DFT results

| Formula | Space group | System | experimental value | Theory | Remark | Result |
|---|---|---|---|---|---|---|
| beryllium indium selenide (BeIn2Se4) | #121 | - | - | HSE06 hybrid DFT | - | calculated minimum direct band gap 1.96 eV |
| ordered Si0.5Ge0.5 | #164 | (0001) biaxial strain, ε = +1% | Si0.5Ge0.5 (alloy, amorphous): optical gap = 1.43 eV (film, hydrogenated a-Si,Ge:H, about 50 at.% Ge, magnetron sputtered, Tauc plot) | HSE06 hybrid DFT | - | calculated energy gap 0.55 eV |
| NaCON | #167 | - | - | r2SCAN meta-GGA | - | mean atomic volume 10.7 Å³ per atom |
| nantokite (copper monochloride) | - | - | band gap = 3.4 eV (direct) | DFT (PBEsol) | - | calculated energy gap 0.55 eV |
| VMnBe4 intermetallic | #216 | non-spin-polarized | - | r2SCAN meta-GGA | - | modulus of rigidity 174 GPa; Young's modulus 398 GPa |
| barium silver antimonide (BaAgSb) | #194 | constrained to the BaAgBi lattice | - | DFT (PBEsol) | - | average nearest-neighbor distance ⟨d_NN⟩ 3.109 angstrom; mean bond length between the Sb site and its 3 nearest neighbours 2.841 angstrom |
| Tl2TeS2 | #44 | - | - | HSE06 hybrid DFT | - | calculated minimum direct band gap 0.80 eV |
| calcium ruthenium hydride (Ca2RuH6) | #225 | - | density = 3.32 g/cm³ (fluorite-type metal lattice) | r2SCAN meta-GGA | - | mass per unit volume 3.35 g/cm^3; E_hull (compound itself excluded from the hull) -265 meV per atom; cohesive energy E_c 3.43 eV per atom |
| ordered Ta0.5Nb0.5C | #187 | - | - | DFT (PBEsol) | - | lowest q = 0 optical phonon frequency ν_opt (minus sign if imaginary) 118.2 cm-1 |
| titanium molybdenum carbide (TiMo2C2) | #62 | - | - | a learned potential, on a structure that the potential relaxed and DFT didn't | - | MLIP-relaxed volume (no DFT relaxation) 11.42 Å³ per atom; energy of formation ΔE_f from a machine-learned interatomic potential at the geometry optimized with that potential rather than DFT -0.449 eV per atom; ML-potential decomposition energy (negative if stable, structure relaxed by the potential and not by DFT) 26 meV per atom |
| ScAu2 intermetallic | #139 | - | - | PET-OMAD-S (machine-learned potential) | - | mean atomic volume 17.8 Å³ per atom |
| Ti3Mo2S2 | Imm2 | - | - | r2SCAN meta-GGA | the magnetic order is undecided | magnetic moment 0.09 Bohr magnetons per atom |